Computed values

r2SCAN predicts that a (210)-oriented surface of K2SnS3 (P-1, triclinic) has an E_surf of 0.19 J/m2.